Computed values

## Ti2PtAl in P4/mmm
r2SCAN results
log-log slope of magnetic moment versus volume: 0.93
bulk modulus B: 160 GPa